Computed values

compound	space group	functional	remark	formation energy [eV per atom]
Ta5Sn2Ge	I4/mcm	r2SCAN+rVV10	-	-0.01
Y4SiI5	C2/m	r2SCAN+rVV10	-	-1.38
IrCuHgGa	I-4m2	HSE06 hybrid DFT	doubtful: it includes the strain energy of another functional's geometry	0.03
mooihoekite (Fe9Cu9S16)	-	r2SCAN meta-GGA	-	-0.48